DFT results

We ran PBE+D4 on trigonal SrCd₂As₂ (P3̄m1) and found that its unit cell volume is 128.7 Å³ and its number of atoms in the cell is 5.

We ran DFT-LDA on L12 Cu3Au (Pm-3m) and found that its unit cell volume is 49.76 Å³ and its number of atoms in the cell is 4.

We ran PET-OMat-S (machine-learned potential) on InGa4Al3As8 (R3m) and found that its unit cell volume (hexagonal axes, 48 atoms) is 1172 Å³.

We ran HSEsol+SOC on hexagonal Pd₃Cu (P6₃/mmc) and found that its unit cell volume is 110.3 Å³ and its number of atoms in the cell is 8.

When primitive-mixed CuAu copper zinc tin sulfide is calculated with MACE-MPA-0 (machine-learned potential), the unit cell volume (Z = 1) is 163.3 Å³ and the volume per atom is 20.42 Å³.

When orthorhombic In₃P₂As (Pmm2) is calculated with PET-MAD-S 1.6 (machine-learned potential), the unit cell volume (Z = 2) is 319.1 Å³.

When cubic perovskite BTO is calculated with r2SCAN meta-GGA, the volume of the conventional unit cell (Z = 1) is 63.88 Å³ and the volume per atom is 12.78 Å³.

We ran r2SCAN+rVV10 on rhombohedral Pd₃S₈ (R3̄) and found that its cell volume (hexagonal axes, 33 atoms) is 594.7 Å³.

When monoclinic MgSiO₂(OH)₂ (Pm) is calculated with r2SCAN0, the unit cell volume (8 atoms) is 56.72 Å³.

When tetragonal TiTaW₃Cd (P4/nmm) is calculated with r2SCAN meta-GGA, the volume of the unit cell is 205.3 Å³, the number of atoms in the cell is 12 and the volume per atom is 17.11 Å³.

When Cs2PdH4 (I4/mmm) is calculated with SevenNet-l3i5 (machine-learned potential), the cell volume is 371.1 Å³ and the number of formula units Z is 2.

When orthorhombic SrBaTi₂O₆ (Pmm2) is calculated with GGA-PBEsol, the unit-cell volume is 122.7 Å³ and the number of formula units Z is 1.

When orthorhombic Mo₂GeSi₃ (Amm2) is calculated with PET-MAD-S 1.6 (machine-learned potential), the conventional cell volume (12 atoms) is 164.5 Å³.

When wurtzite zinc telluride (P6₃mc) is calculated with MACE-MPA-0 (machine-learned potential), the unit cell volume is 119.7 Å³ and the number of atoms in the cell is 4.

We ran r2SCAN+rVV10 on tetragonal tantalum disilicide (I4/mmm) and found that its volume of the unit cell (Z = 2) is 86.58 Å³.

We ran r2SCAN meta-GGA on 4H-ZnSe (P63mc) and found that its cell volume (Z = 4) is 182.2 Å³.

When tetragonal GdAg₂Si₂ (I4/mmm) is calculated with HSE06 hybrid DFT, the unit cell volume is 186.6 Å³ and the number of formula units Z is 2.

When Ti3Hf (P63/mmc) is calculated with r2SCAN meta-GGA, the unit-cell volume is 148.4 Å³ and the number of formula units Z is 2.

When tetragonal hafnium germanate (I4₁/a) is calculated with r2SCAN meta-GGA, the unit-cell volume is 247.7 Å³ and the number of formula units Z is 4.

We ran SevenNet-0 (machine-learned potential) on tetragonal magnesium zirconate (I4/mcm) and found that its unit-cell volume (20 atoms) is 258.6 Å³ and its volume per atom is 12.93 Å³.

When MgSnAsSb (R3m) is calculated with SevenNet-l3i5 (machine-learned potential), the cell volume V (hexagonal axes, 12 atoms) is 378.6 Å³.

When cubic WPt (Fd3̄m) is calculated with r2SCAN meta-GGA, the unit cell volume (Z = 16) is 494.4 Å³ and the volume per atom is 15.45 Å³.

We ran GGA-PBEsol on ilmenite-type LN (R3̄) and found that its unit cell volume (hexagonal axes, 30 atoms) is 331.3 Å³.

When rhombohedral CsRbK₂BeAs₂ (R3m) is calculated with TM, the volume of the unit cell (hexagonal axes, Z = 3) is 772.3 Å³.